First-principles data

MnTaO3F (Pmn21) / r²SCAN+U / total magnetic moment 0.00 μB per formula unit